{"formula": "zabuyelite (Li2CO3)", "xc": "r2SCAN", "magnetic moment [μB/formula unit]": 0.00}